Simulation summary

* Ca$_{5}$Co$_{2}$Sc$_{2}$O$_{12}$ (space group C2): r2SCAN+U cell volume (42 atoms) 511.6 Å³